When a Ga-on-Sr antisite defect (Ga_Sr) in NbGaSr2O6 [I4/m] is calculated with r2SCAN with HSE06 band edges, the (1+/1-) transition level above the valence band is 3.04 eV and the (1+/1-) transition level below the conduction band is 1.92 eV. We ran r2SCAN+U on UCaTlCl6 [P-31c] and found that its ΔE_f is -2.17 eV atom⁻¹.